## Ba2NbTiO6 [P4/mmm]
PBEsol results
volume of the unit cell: 130.4 Å³
number of formula units Z: 1

## AlTlBi$_2$ [I$\bar{4}$2d]
SevenNet-0 (machine-learned potential) results
unit cell volume: 617.3 Å³
number of atoms in the cell: 16
volume per atom: 38.58 Å³

## Nb$_6$C$_2$O$_3$N [Cm]
PBEsol results
unit cell volume: 277.0 Å³
number of atoms in the cell: 24

## Mg2CdZnTe4 [Pmm2]
PBEsol+U results
unit-cell volume: 256.0 Å³
number of atoms in the cell: 8

## Zr$_4$Rh$_4$In$_3$Ga [Imm2]
r2SCAN results
unit cell volume: 439.8 Å³
number of formula units Z: 2

## BaCaHfZrO6 [Pmmm]
MACE-MPA-0 (machine-learned potential) results
unit cell volume: 146.1 Å³
number of formula units Z: 1

## cotunnite-type SnCl2 [Pnma]
r2SCAN+rVV10 results
volume of the conventional unit cell: 322.9 Å³
number of formula units Z: 4

## Mg2NF [R-3m]
r2SCAN results
cell volume (hexagonal axes, 12 atoms): 131.8 Å³